Calculated properties

We ran r²SCAN with HSE06's shift on amorphous SiAsSe (atomic ratio Si:As:Se = 12:29:59) (remark: a learned potential made the glass) and found that its optical constant n at 1550 nm is 2.537.
When amorphous SiSeS (atomic ratio Si:Se:S = 13:68:19) is calculated with r²SCAN with HSE06's shift (remark: a learned potential made the glass), the optical constant n at 1550 nm is 2.340.
When amorphous AsTeSe (atomic ratio As:Te:Se = 24:23:53) is calculated with r²SCAN with HSE06's shift (remark: a learned potential made the glass), the optical constant n at 1550 nm is 3.432.
When amorphous SbSeS (atomic ratio Sb:Se:S = 41:23:36) is calculated with r²SCAN with HSE06's shift (remark: a learned potential made the glass), the optical constant n at 1550 nm is 3.058.